At the r2SCAN level, Pt5Ge2 (P4/mmm, #123) shows a formation energy relative to the convex hull of 59 meV atom⁻¹, a cohesive energy per atom of 5.47 eV per atom, a D(EF) of 0.13 per eV per atom, a bare Sommerfeld coefficient of 2.10 mJ/(mol K²), a ρ of 16.86 g/cm^3 and a SOC-corrected formation energy of -0.262 eV per atom.

At the r2SCAN level, Co2ZnSn4 (R-3m, #166) shows a formation energy relative to the convex hull of 63 meV atom⁻¹, a cohesive energy per atom of 3.38 eV per atom, a D(EF) of 0.44 per eV per atom, a bare Sommerfeld coefficient of 7.35 mJ/(mol K²), a ρ of 8.20 g/cm^3 and a SOC-corrected formation energy of 0.048 eV per atom.

At the r2SCAN level, ZrAu8 (I4/mmm) shows a formation energy relative to the convex hull of 75 meV atom⁻¹, a cohesive energy per atom of 3.86 eV per atom, a D(EF) of 0.47 per eV per atom, a bare Sommerfeld coefficient of 9.99 mJ/(mol K²), a ρ of 17.07 g/cm^3 and a SOC-corrected formation energy of -0.193 eV per atom.

According to r2SCAN, Ba3Pb2PaO9 (P-3m1) has a formation energy relative to the convex hull of 37 meV atom⁻¹, a cohesive energy per atom of 5.47 eV per atom, a D(EF) of 0.13 per eV per atom, a bare Sommerfeld coefficient of 4.7 mJ/(mol K²), a ρ of 7.87 g/cm^3 and a SOC-corrected formation energy of -2.530 eV per atom.

According to r2SCAN, Sc4Ru5In (P4/mmm, #123) has a formation energy relative to the convex hull of 56 meV atom⁻¹, a cohesive energy per atom of 5.45 eV per atom, a D(EF) of 0.82 per eV per atom, a bare Sommerfeld coefficient of 19.4 mJ/(mol K²) and a ρ of 8.13 g/cm^3.

According to r2SCAN, HfTiNb2C4 (P2/m, #10) has a formation energy relative to the convex hull of 20 meV atom⁻¹, a cohesive energy per atom of 7.64 eV per atom, a D(EF) of 0.31 per eV per atom, a bare Sommerfeld coefficient of 5.76 mJ/(mol K²), a ρ of 8.46 g/cm^3 and a SOC-corrected formation energy of -0.844 eV per atom.

According to r2SCAN, CrCoRh4Ga2 (P4/mmm) has a formation energy relative to the convex hull of 10 meV atom⁻¹, a cohesive energy per atom of 4.90 eV per atom, a D(EF) of 0.39 per eV per atom, a bare Sommerfeld coefficient of 7.36 mJ/(mol K²) and a ρ of 10.33 g/cm^3.

According to r2SCAN, MgNi6Ga6 (Immm, #71) has a formation energy relative to the convex hull of 37 meV atom⁻¹, a cohesive energy per atom of 3.95 eV per atom, a D(EF) of 0.47 per eV per atom, a bare Sommerfeld coefficient of 14.4 mJ/(mol K²) and a ρ of 7.78 g/cm^3.

At the r2SCAN level, Sr4GaAl3 (Pmm2, #25) shows a formation energy relative to the convex hull of 40 meV atom⁻¹, a cohesive energy per atom of 2.88 eV per atom, a D(EF) of 0.78 per eV per atom, a bare Sommerfeld coefficient of 14.72 mJ/(mol K²) and a ρ of 3.14 g/cm^3.

At the r2SCAN level, Ni5Pt2Si3 (Cmc2_1, #36) shows a formation energy relative to the convex hull of 84 meV atom⁻¹, a cohesive energy per atom of 5.35 eV per atom, a D(EF) of 0.51 per eV per atom, a bare Sommerfeld coefficient of 12.0 mJ/(mol K²), a ρ of 10.55 g/cm^3 and a SOC-corrected formation energy of -0.474 eV per atom.

According to r2SCAN, MgZr3N (C2/m, #12) has a formation energy relative to the convex hull of 64 meV atom⁻¹, a cohesive energy per atom of 5.49 eV per atom, a D(EF) of 0.57 per eV per atom, a bare Sommerfeld coefficient of 6.75 mJ/(mol K²) and a ρ of 5.55 g/cm^3.

According to r2SCAN, DyAl (Pbcm, #57) has a formation energy relative to the convex hull of 0.0 meV atom⁻¹, a D(EF) of 0.54 per eV per atom, a bare Sommerfeld coefficient of 2.56 mJ/(mol K²) and a ρ of 6.80 g/cm^3. When it is measured, the density is 6.783 g/cm³ (rhombic, X-ray density).